DFT results

With PBE+D3(BJ), we obtain for rhombohedral BiPSeTe$_{2}$ [R3m] a volume of the unit cell (hexagonal axes, Z = 3) of 405.6 Å³ and a volume per atom of 27.04 Å³. With r2SCAN meta-GGA, we obtain for hexagonal SrZr$_{2}$N$_{3}$ [P6$_{3}$mc] a conventional cell volume of 163.9 Å³, a number of formula units Z of 2 and a volume per atom of 13.66 Å³. With DFT-LDA, we obtain for rhombohedral TiNBr [R$\bar{3}$m] a unit cell volume (hexagonal axes, Z = 6) of 278.0 Å³. With r2SCAN meta-GGA, we obtain for B20 RuSi a conventional cell volume of 104.4 Å³ and a number of formula units Z of 4. Calculations on monoclinic TiNiAl$_{6}$ [C2/m] with DFT (PBEsol) yield a cell volume V of 236.9 Å³, a number of atoms in the cell of 16 and a volume per atom of 14.80 Å³. With vdW-DF3-opt2, we obtain for Zr4NiGa [I422] a volume of the conventional unit cell of 226.9 Å³ and a number of atoms in the cell of 12. With MS2, we obtain for rhombohedral CsGa$_{7}$ [R$\bar{3}$m] a unit cell volume (hexagonal axes, Z = 6) of 1103 Å³. With DFT (PBEsol), we obtain for Na2CuBr3 [P-3m1] a volume of the unit cell (6 atoms) of 138.2 Å³. With PET-OMat-S (machine-learned potential), we obtain for trigonal ZrNbCAs [P$\bar{3}$m1] a unit cell volume of 123.7 Å³ and a number of formula units Z of 2. With DFT-LDA, we obtain for monoclinic Al$_{2}$AsPSe$_{8}$ [C2] a unit cell volume (Z = 2) of 586.2 Å³. With r2SCAN+D3(BJ), we obtain for SbSBr [P3m1] a cell volume V (3 atoms) of 84.21 Å³. Calculations on orthorhombic Dy$_{3}$FeSi$_{2}$ [Pnma] with r2SCAN meta-GGA yield a conventional cell volume of 526.1 Å³ and a number of formula units Z of 4.